Simulation summary

Tb2OI2 (R-3m, #166) / rev-vdW-DF2 (remark: 4f levels left out) / depth of a free layer's highest filled level below the vacuum's: 3.56 eV / calculated excess of a free layer's band gap over the crystal's: 0.00 eV / step in the vacuum level across a free layer: 0.00 eV
Ni2CrTe3 (P21/m) / r²SCAN+rVV10 / depth of a free layer's highest filled level below the vacuum's: 4.78 eV / step in the vacuum level across a free layer: 0.00 eV / calculated excess of a free layer's band gap over the crystal's: 0.00 eV / net moment of a free layer: 6.0 μB per nm² / exfoliation energy: 24.9 meV/Å²